compound, space group, functional, result
Ag2CdSiTeSe3, Cm, r2SCAN+rVV10, unit cell volume 424.3 Å³; number of formula units Z 2; volume per atom 26.52 Å³
Pt2FeHgO6, #65, r2SCAN+U, volume of the conventional unit cell (20 atoms) 239.8 Å³; volume per atom 11.99 Å³
Nb24GaLa7O72, #1, DFT-PBEsol, cell volume 1440 Å³; number of formula units Z 1
Pt4V2Ti2B7, #139, DFT-PBE, volume of the conventional unit cell (60 atoms) 667.2 Å³
Rb4ZrTiSb4, I222, r2SCAN+SOC, unit cell volume 849.7 Å³; number of formula units Z 2; volume per atom 42.48 Å³
orthorhombic NiGe, Pnma, DFT-PBE, cell volume V (Z = 4) 109.8 Å³
InGa3PSb3, Amm2, r2SCAN+D4, volume of the conventional unit cell 445.3 Å³; number of atoms in the cell 16
tetragonal thallium monosulfide, #140, optB88-vdW, unit cell volume 429.0 Å³; number of atoms in the cell 16
NbTa3N4O4, #1, DFT-PBE, volume of the conventional unit cell (12 atoms) 164.8 Å³
MoWN2, #25, RPBE, conventional cell volume 41.80 Å³; number of formula units Z 1; volume per atom 10.45 Å³
VMg6O8, #225, hybrid DFT (HSE06), unit cell volume 591.0 Å³; number of atoms in the cell 60
Ni2O2(OH), Cmc21, r2SCAN+U, unit cell volume (Z = 4) 209.0 Å³
IrLa2I, #166, DFT (LDA), "unit cell volume (hexagonal axes, Z = 6) 718.6 Å³; volume per atom 29.94 Å³"
Sc3TaB6, Amm2, DFT (r2SCAN), unit cell volume 216.8 Å³; number of formula units Z 2
BiLiCs2I6, #123, PET-OMat-S (machine-learned potential), unit-cell volume (Z = 1) 483.4 Å³; volume per atom 48.34 Å³
Rh3La3Si2, #62, DFT (r2SCAN), unit cell volume 696.3 Å³; number of atoms in the cell 32
AlPd2Ba, #59, DFT (r2SCAN), unit cell volume (Z = 2) 191.2 Å³
cadmium silicon diphosphide (CdSiP2), #29, DFT (r2SCAN), unit cell volume 678.4 Å³; number of formula units Z 8; volume per atom 21.20 Å³
RbAsTe2, #160, DFT (LDA), "unit cell volume (hexagonal axes, Z = 3) 378.2 Å³; volume per atom 31.51 Å³"
Mg2RhSb, F-43m, DFT (r2SCAN), conventional cell volume 285.8 Å³; number of atoms in the cell 16
ilmenite magnesium titanium trioxide, -, MS1, unit-cell volume (hexagonal axes) 310.2 Å³; number of formula units Z 6; volume per atom 10.34 Å³
ordered Hg0.8Zn0.2Te, #44, PET-OMat-S+D3(BJ) (machine-learned potential), cell volume V 673.2 Å³; number of atoms in the cell 20; volume per atom 33.66 Å³
Sn7Pt5Ir2Ta6, #5, DFT (r2SCAN), cell volume V (40 atoms) 839.2 Å³
MoZrSe4, #187, r2SCAN+rVV10, volume of the unit cell (6 atoms) 137.9 Å³